Simulation summary

With r2SCAN, we obtain for Be9Nb2Ta [R-3m] a unit cell volume (hexagonal axes) of 376.2 Å³, a number of atoms in the cell of 36 and a volume per atom of 10.45 Å³.